Calculated properties

| crystal | symmetry | system | method | remark | result |
|---|---|---|---|---|---|
| IGZO | P2/m | N_O-Fᵢ complex, ordered alloy | r2SCAN | N_O–F_i(+1) can rearrange into a lower defect; the host may rearrange around N_O–F_i(+1); N_O–F_i can rearrange into a lower defect; the host may rearrange around N_O(+2); F_i can rearrange into a lower defect | E_bind ((N_O-Fᵢ)• from N_O•• + Fᵢ′, > 0 is attractive) 2.38 eV |
| TaWMo₄CoIr | Pmm2 | - | PBEsol | - | formation energy from the elements -0.04 eV/atom |
| RbLi₂YCl₆ | R3̄ | - | WC | doubtful | hole conductivity effective mass (directional harmonic mean) 1.623 mₑ |
| AcScZn₂Al₂ | P3̄m1 | - | r2SCAN | - | total spin magnetization with SOC 0.13 μB per formula unit |
| La₄BiSe₃ | Pmmm | - | r2SCAN+rVV10 | - | La–Se nearest-neighbor distance 3.01 Å; La–Bi nearest-neighbor distance 3.12 Å |
| Sr5Bi2Te2Se6 | P-3m1 | - | AMSET (on r2SCAN's bands) | - | electron mobility (μe) of the cell's absorber 141.5 cm² V⁻¹ s⁻¹; hole mobility μp in the solar cell 31.6 cm² V⁻¹ s⁻¹ |
| TaNiGe | P4/nmm | - | PBEsol+DMFT | - | highest long-lived on-site d-electron moment in the paramagnetic (PM) phase 0.107 μB; largest instantaneous d-shell moment m_inst 0.984 μB; quasiparticle mass enhancement 1.202 |
| Hf₂Nb₂Zn | I4/mmm | - | r2SCAN | - | length of lattice vector a 3.353 Å; c-axis lattice parameter 16.70 Å; volumetric mass density 10.76 g/cm^3; avg. NN distance rNN 2.856 Å |
| TiWAs2 | Imm2 | - | r2SCAN | - | computed Eg 0.00 eV |
| La₄Mg₃Sn | R3̄m | - | r2SCAN | - | volumetric mass density 4.97 g/cm^3; energy above the convex hull of competing phases 43 meV per atom; atomization energy per atom 3.34 eV/atom; density of states at the Fermi level 1.01 per eV per atom |
| ScAl₂N₃ | P3m1 | neutral V_Sc defect (site 2 of 2), 48-atom supercell | r2SCAN | doubtful | total magnetization of the cell 2.999 μB |
| Pb₃Sn₂BeTe₆ | C2/m | - | MACE-MPA-0 (machine-learned potential) | - | polycrystalline shear modulus in the Voigt-Reuss-Hill approximation 14.26 GPa; Young's modulus (Voigt–Reuss–Hill average) 35.79 GPa; ν_VRH 0.255; longitudinal wave speed cL in a polycrystal 2.488 km s⁻¹; shear sound speed (polycrystalline) 1.427 km s⁻¹; Debye temperature (elastic) 148.2 K |
| Gd₃NiPdAgIn₃ | P6̄ | - | r2SCAN | - | plasma frequency 3.39 eV; Fermi-surface rms average of vF 3.74 ×10⁵ m/s; ρ0 × λ 18.4 ×10⁻¹⁶ Ω m²; lowest Drude plasma frequency 2.73 eV; ħω_p (max) 4.42 eV; best-axis ρλ 10.8 ×10⁻¹⁶ Ω m² |
| K2RhN2 | P-3m1 | - | r2SCAN | - | shortest N–N bond length 1.22 Å; Rh–N nearest-neighbor distance 1.85 Å; K–N nearest-neighbor distance 3.00 Å |
| Mg₆Se₅S | C2/m | - | HSE06 | - | magnetic moment per atom 0.00 μ_B/atom |
| SrLuCuS₃ | Cmcm | Mg_Cu defect, growth conditions giving the lowest defect formation energy | r2SCAN with HSE06 band edges | - | formation energy for EF in the middle of the band gap 0.90 eV |